Calculated properties

DFT-r2SCAN run on HfCd [P4/nmm] finished: calculated bandgap = 0.00 eV